DFT results

We ran harmonic phonons in HSE06 (as a correction to r2SCAN's) on orthorhombic NbO5Pa (Pnma) (element: O) and found that its ratio of the lowest phonon gap's upper edge to its lower (1 if there is no gap) by HSE06 is 1.11, its zero-point energy by HSE06 is 61.6 meV per atom, its vibrational entropy at 298 K by HSE06 is 150.5 J/(mol K), its harmonic heat capacity at 298 K by HSE06 is 138.6 J/(mol K), its mean frequency of O's phonons by HSE06 is 384 cm⁻¹ and its mean force constant of O by HSE06 is 184 N/m.
When Sr2Ge (Fm-3m) (element: Ge) is calculated with harmonic phonons in HSE06 (as a correction to r2SCAN's), the ratio of the lowest phonon gap's upper edge to its lower (1 if there is no gap) by HSE06 is 1, the zero-point energy by HSE06 is 18.9 meV per atom, the vibrational entropy at 298 K by HSE06 is 133.5 J/(mol K), the harmonic heat capacity at 298 K by HSE06 is 73.2 J/(mol K), the mean frequency of Ge's vibrations by HSE06 is 114 cm⁻¹ and the mean force constant of Ge by HSE06 is 58 N/m.
When hexagonal Li11O6 (P6_3/mmc) (element: O) is calculated with harmonic phonons in HSE06 (as a correction to r2SCAN's, with PBEsol's Born charges), the ratio of the lowest phonon gap's upper edge to its lower (1 if there is no gap) by HSE06 is 1, the zero-point energy by HSE06 is 79.2 meV per atom, the vibrational entropy at 298 K by HSE06 is 221 J/(mol K), the harmonic heat capacity at 298 K by HSE06 is 299 J/(mol K), the mean frequency of O's phonons by HSE06 is 372 cm⁻¹ and the mean force constant of O by HSE06 is 145 N/m.
When trigonal Ca4Nb2O9 (P3c1) (element: O) is calculated with harmonic phonons in HSE06 (as a correction to r2SCAN's), the ratio of the lowest phonon gap's upper edge to its lower (1 if there is no gap) by HSE06 is 1.04, the zero-point energy by HSE06 is 63.1 meV per atom, the vibrational entropy at 298 K by HSE06 is 296 J/(mol K), the harmonic heat capacity at 298 K by HSE06 is 294 J/(mol K), the mean frequency of O's phonons by HSE06 is 410 cm⁻¹ and the mean force constant of O by HSE06 is 191 N/m.